Computed values

At the r²SCAN+rVV10 level, La4PtTe2S (space group P2/m) shows an imaginary part of the interband dielectric function at 3 eV of 7.0 and an imaginary part of the interband dielectric function at 5 eV of 7.9. According to r2SCAN, BaSr₂Au₄ (space group I4̄2d) has an imaginary part of the interband dielectric function at 0.5 eV of 50, an imaginary part of the interband dielectric function at 0.75 eV of 38, an imaginary part of the interband dielectric function at 1 eV of 21, an imaginary part of the interband dielectric function at 1.25 eV of 16, an imaginary part of the interband dielectric function at 1.5 eV of 8.8 and an imaginary part of the interband dielectric function at 2 eV of 4.2. According to r2SCAN, Mg₂RuGa₆ (space group P3̄m1) has an imaginary part of the interband dielectric function at 3 eV of 22 and an imaginary part of the interband dielectric function at 5 eV of 8.1. According to r2SCAN, VPdPt₂ (space group P4/mmm) has an imaginary part of the interband dielectric function at 0.5 eV of 63, an imaginary part of the interband dielectric function at 0.75 eV of 46, an imaginary part of the interband dielectric function at 1 eV of 35, an imaginary part of the interband dielectric function at 1.25 eV of 34, an imaginary part of the interband dielectric function at 1.5 eV of 39 and an imaginary part of the interband dielectric function at 2 eV of 43. According to r2SCAN, Mg₅Ag₄In₄ (space group I4/m) has an imaginary part of the interband dielectric function at 0.5 eV of 146, an imaginary part of the interband dielectric function at 0.75 eV of 81, an imaginary part of the interband dielectric function at 1 eV of 52, an imaginary part of the interband dielectric function at 1.25 eV of 35, an imaginary part of the interband dielectric function at 1.5 eV of 41 and an imaginary part of the interband dielectric function at 2 eV of 17. At the r2SCAN level, Sc₅Co₄Rh (space group P4/mmm) shows an imaginary part of the interband dielectric function at 3 eV of 14 and an imaginary part of the interband dielectric function at 5 eV of 12. At the r2SCAN level, Sr2CaLaPt (space group P4/mmm) shows an imaginary part of the interband dielectric function at 0.5 eV of 54, an imaginary part of the interband dielectric function at 0.75 eV of 35, an imaginary part of the interband dielectric function at 1 eV of 24, an imaginary part of the interband dielectric function at 1.25 eV of 21, an imaginary part of the interband dielectric function at 1.5 eV of 17 and an imaginary part of the interband dielectric function at 2 eV of 7.6. According to r²SCAN+rVV10, Y₆Au₂TeSe₃ (space group C2/m) has an imaginary part of the interband dielectric function at 0.5 eV of 42, an imaginary part of the interband dielectric function at 0.75 eV of 29, an imaginary part of the interband dielectric function at 1 eV of 22, an imaginary part of the interband dielectric function at 1.25 eV of 17, an imaginary part of the interband dielectric function at 1.5 eV of 14 and an imaginary part of the interband dielectric function at 2 eV of 8.9. At the r2SCAN level, TaZnGa₂ (space group P4/mmm) shows an imaginary part of the interband dielectric function at 0.5 eV of 45, an imaginary part of the interband dielectric function at 0.75 eV of 38, an imaginary part of the interband dielectric function at 1 eV of 27, an imaginary part of the interband dielectric function at 1.25 eV of 17, an imaginary part of the interband dielectric function at 1.5 eV of 17 and an imaginary part of the interband dielectric function at 2 eV of 13. According to r2SCAN, Zr₃Pd₂CuZn₃ (space group P6̄2m) has an imaginary part of the interband dielectric function at 0.5 eV of 73, an imaginary part of the interband dielectric function at 0.75 eV of 39, an imaginary part of the interband dielectric function at 1 eV of 29, an imaginary part of the interband dielectric function at 1.25 eV of 30, an imaginary part of the interband dielectric function at 1.5 eV of 34 and an imaginary part of the interband dielectric function at 2 eV of 25. At the r²SCAN+rVV10 level, rock-salt lanthanum monosulfide shows an imaginary part of the interband dielectric function at 3 eV of 2.3 and an imaginary part of the interband dielectric function at 5 eV of 3.4. At the r2SCAN level, Pd₃Zn₃Si (space group R3̄m) shows an imaginary part of the interband dielectric function at 0.5 eV of 94, an imaginary part of the interband dielectric function at 0.75 eV of 66, an imaginary part of the interband dielectric function at 1 eV of 33, an imaginary part of the interband dielectric function at 1.25 eV of 19, an imaginary part of the interband dielectric function at 1.5 eV of 13 and an imaginary part of the interband dielectric function at 2 eV of 8.7. At the r2SCAN level, LaYSc2 (space group Fm-3m) shows an imaginary part of the interband dielectric function at 0.5 eV of 43, an imaginary part of the interband dielectric function at 0.75 eV of 44, an imaginary part of the interband dielectric function at 1 eV of 43, an imaginary part of the interband dielectric function at 1.25 eV of 30, an imaginary part of the interband dielectric function at 1.5 eV of 15 and an imaginary part of the interband dielectric function at 2 eV of 12. According to r2SCAN, YNiP (space group P6₃/mmc) has an imaginary part of the interband dielectric function at 0.5 eV of 28, an imaginary part of the interband dielectric function at 0.75 eV of 21, an imaginary part of the interband dielectric function at 1 eV of 16, an imaginary part of the interband dielectric function at 1.25 eV of 12, an imaginary part of the interband dielectric function at 1.5 eV of 15 and an imaginary part of the interband dielectric function at 2 eV of 8.8. According to r2SCAN, Ba₂RuPdGa₆ (space group R3̄m) has an imaginary part of the interband dielectric function at 0.5 eV of 61, an imaginary part of the interband dielectric function at 0.75 eV of 49, an imaginary part of the interband dielectric function at 1 eV of 28, an imaginary part of the interband dielectric function at 1.25 eV of 25, an imaginary part of the interband dielectric function at 1.5 eV of 22 and an imaginary part of the interband dielectric function at 2 eV of 16. At the r2SCAN level, LaPd₂Al₈ (space group C2/m) shows an imaginary part of the interband dielectric function at 0.5 eV of 70, an imaginary part of the interband dielectric function at 0.75 eV of 54, an imaginary part of the interband dielectric function at 1 eV of 41, an imaginary part of the interband dielectric function at 1.25 eV of 37, an imaginary part of the interband dielectric function at 1.5 eV of 31 and an imaginary part of the interband dielectric function at 2 eV of 25. According to r2SCAN, La₂RuC₄ (space group Ibam) has an imaginary part of the interband dielectric function at 3 eV of 12 and an imaginary part of the interband dielectric function at 5 eV of 7.0. According to r2SCAN, BaSrAg10 (space group Pmmm) has an imaginary part of the interband dielectric function at 0.5 eV of 53, an imaginary part of the interband dielectric function at 0.75 eV of 28, an imaginary part of the interband dielectric function at 1 eV of 21, an imaginary part of the interband dielectric function at 1.25 eV of 16, an imaginary part of the interband dielectric function at 1.5 eV of 14 and an imaginary part of the interband dielectric function at 2 eV of 6.7. According to r2SCAN, Nb₂CrRh (space group P4/mmm) has an imaginary part of the interband dielectric function at 3 eV of 24 and an imaginary part of the interband dielectric function at 5 eV of 15. At the r2SCAN level, VFeCo (space group I4mm) shows an imaginary part of the interband dielectric function at 0.5 eV of 40, an imaginary part of the interband dielectric function at 0.75 eV of 36, an imaginary part of the interband dielectric function at 1 eV of 25, an imaginary part of the interband dielectric function at 1.25 eV of 23, an imaginary part of the interband dielectric function at 1.5 eV of 23 and an imaginary part of the interband dielectric function at 2 eV of 26. At the r2SCAN level, Zr₃AgO (space group Pm3̄m) shows an imaginary part of the interband dielectric function at 3 eV of 11 and an imaginary part of the interband dielectric function at 5 eV of 7.6. At the r2SCAN level, YScCu10 (space group Pmmm) shows an imaginary part of the interband dielectric function at 0.5 eV of 89, an imaginary part of the interband dielectric function at 0.75 eV of 63, an imaginary part of the interband dielectric function at 1 eV of 30, an imaginary part of the interband dielectric function at 1.25 eV of 17, an imaginary part of the interband dielectric function at 1.5 eV of 12 and an imaginary part of the interband dielectric function at 2 eV of 11. According to r2SCAN, SrPt3P (space group Cmcm) has an imaginary part of the interband dielectric function at 3 eV of 12 and an imaginary part of the interband dielectric function at 5 eV of 6.0. According to r2SCAN, ZrPd₆Pt (space group P4/mmm) has an imaginary part of the interband dielectric function at 0.5 eV of 78, an imaginary part of the interband dielectric function at 0.75 eV of 56, an imaginary part of the interband dielectric function at 1 eV of 37, an imaginary part of the interband dielectric function at 1.25 eV of 26, an imaginary part of the interband dielectric function at 1.5 eV of 25 and an imaginary part of the interband dielectric function at 2 eV of 33. According to r2SCAN, Ti3NbAl2C2 (space group P3m1) has an imaginary part of the interband dielectric function at 0.5 eV of 38, an imaginary part of the interband dielectric function at 0.75 eV of 34, an imaginary part of the interband dielectric function at 1 eV of 31, an imaginary part of the interband dielectric function at 1.25 eV of 25, an imaginary part of the interband dielectric function at 1.5 eV of 20 and an imaginary part of the interband dielectric function at 2 eV of 15. At the r2SCAN level, BaPdIn₅ (space group P4/mmm) shows an imaginary part of the interband dielectric function at 3 eV of 8.0 and an imaginary part of the interband dielectric function at 5 eV of 4.2. At the r2SCAN level, CaAg3 (space group P63/mmc) shows an imaginary part of the interband dielectric function at 3 eV of 1.3 and an imaginary part of the interband dielectric function at 5 eV of 5.2. At the r2SCAN level, Y₂NiAu₃Ga₄ (space group P4̄m2) shows an imaginary part of the interband dielectric function at 0.5 eV of 63, an imaginary part of the interband dielectric function at 0.75 eV of 35, an imaginary part of the interband dielectric function at 1 eV of 23, an imaginary part of the interband dielectric function at 1.25 eV of 18, an imaginary part of the interband dielectric function at 1.5 eV of 18 and an imaginary part of the interband dielectric function at 2 eV of 14. At the r2SCAN level, Ti₅Bi (space group P6̄2m) shows an imaginary part of the interband dielectric function at 0.5 eV of 48, an imaginary part of the interband dielectric function at 0.75 eV of 38, an imaginary part of the interband dielectric function at 1 eV of 45, an imaginary part of the interband dielectric function at 1.25 eV of 34, an imaginary part of the interband dielectric function at 1.5 eV of 28 and an imaginary part of the interband dielectric function at 2 eV of 24. At the r2SCAN level, MnAu4 (space group Immm) shows an imaginary part of the interband dielectric function at 0.5 eV of 47, an imaginary part of the interband dielectric function at 0.75 eV of 21, an imaginary part of the interband dielectric function at 1 eV of 18, an imaginary part of the interband dielectric function at 1.25 eV of 15, an imaginary part of the interband dielectric function at 1.5 eV of 11 and an imaginary part of the interband dielectric function at 2 eV of 14. According to r2SCAN, La₂Pt₂Cu (space group Immm) has an imaginary part of the interband dielectric function at 0.5 eV of 43, an imaginary part of the interband dielectric function at 0.75 eV of 34, an imaginary part of the interband dielectric function at 1 eV of 32, an imaginary part of the interband dielectric function at 1.25 eV of 23, an imaginary part of the interband dielectric function at 1.5 eV of 21 and an imaginary part of the interband dielectric function at 2 eV of 16. According to r2SCAN, Sc₆Ag₅Al (space group Cmmm) has an imaginary part of the interband dielectric function at 0.5 eV of 72, an imaginary part of the interband dielectric function at 0.75 eV of 26, an imaginary part of the interband dielectric function at 1 eV of 15, an imaginary part of the interband dielectric function at 1.25 eV of 14, an imaginary part of the interband dielectric function at 1.5 eV of 12 and an imaginary part of the interband dielectric function at 2 eV of 9.2.